Calculated properties

HfO2(100) (P4_2/nmc) deposited on Fe2O3(01-12) (R-3c) | r2SCAN+rVV10 | work of separation 1.97 J m-2 | minimum atom–atom distance between film and substrate 1.88 Å | dipole potential step across the interface -0.86 eV
BN(100) (F-43m) deposited on LaSeF(10-10) (P6_3/mmc) | r2SCAN+rVV10 | work of separation 1.37 J m-2 | minimum atom–atom distance between film and substrate 1.45 Å | dipole potential step across the interface 2.35 eV